Simulation summary

[r²SCAN+rVV10] Mg4Pd (space group Ccce): conventional cell volume = 431.8 Å³, number of atoms in the cell = 20
[r2SCAN] InGa2AlSb4 (space group R3m): cell volume V (hexagonal axes) = 733.6 Å³, number of formula units Z = 3
[r2SCAN] lanthanum digermanide (LaGe2) (space group P6/mmm): unit cell volume = 72.47 Å³, number of formula units Z = 1
[SevenNet-0 (machine-learned potential)] RbGeSbBr6 (space group P312): unit-cell volume = 367.2 Å³, number of atoms in the cell = 9
[r2SCAN] Eu2BaSi3O10 (space group P21/m): cell volume (32 atoms) = 446.7 Å³
[LDA] BiY6O12 (space group R-3): cell volume (hexagonal axes, 57 atoms) = 765.2 Å³
[HSE06] Al2BaSe2S2 (space group C2): volume of the unit cell (Z = 2) = 385.1 Å³, volume per atom = 27.51 Å³
[r2SCAN] Zn3Hf3C (space group Fd-3m): unit cell volume (112 atoms) = 1744 Å³
[r²SCAN+rVV10] FeMg2BiO6 (space group R3): cell volume V (hexagonal axes) = 330.3 Å³, number of atoms in the cell = 30
[AM05] MgNiAgIn (space group F-43m): volume of the unit cell (Z = 4) = 259.9 Å³, volume per atom = 16.24 Å³
[r2SCAN] CaBe2Ge2-type Co2UP2: volume of the conventional unit cell = 139.2 Å³, number of formula units Z = 2
[PET-OMAD-S (machine-learned potential)] Re5As4 (space group I4/m): cell volume V (18 atoms) = 298.6 Å³
[r²SCAN+D3(BJ)] Al2In3As2Sb3 (space group Imm2): unit cell volume = 593.0 Å³, number of formula units Z = 2
[r2SCAN] CrNiO3 (space group R-3): unit cell volume (hexagonal axes) = 283.2 Å³, number of atoms in the cell = 30
[HSE06] BiY3Te2 (space group C2/m): unit-cell volume (Z = 2) = 356.3 Å³
[PBE] BaV2O6·H2O (space group P212121): conventional cell volume (Z = 4) = 695.5 Å³
[PBE] CuGd2S4 (space group C2/m): conventional cell volume = 618.0 Å³, number of atoms in the cell = 28, volume per atom = 22.07 Å³
[PBEsol] A15 PtV3 (space group Pm-3n): conventional cell volume = 107.4 Å³, number of atoms in the cell = 8, volume per atom = 13.43 Å³
[PBE] TiNbAlC (space group P-3m1): cell volume (8 atoms) = 114.7 Å³
[r2SCAN] Au2TeS3 (space group Cc): volume of the conventional unit cell = 615.1 Å³, number of atoms in the cell = 24
[MS1] WSi (space group P213): cell volume (Z = 4) = 113.9 Å³, volume per atom = 14.24 Å³
[revPBE] rhombohedral LN (space group R3c): unit-cell volume (hexagonal axes, Z = 6) = 335.5 Å³, volume per atom = 11.18 Å³
[PBEsol+D3(BJ)] cadmium indium selenide (CdIn2Se4) (space group I4/m): unit cell volume (Z = 2) = 362.0 Å³
[HSE12s+SOC] Bi2Al5AsSe3 (space group Pmm2): volume of the conventional unit cell = 309.1 Å³, number of atoms in the cell = 11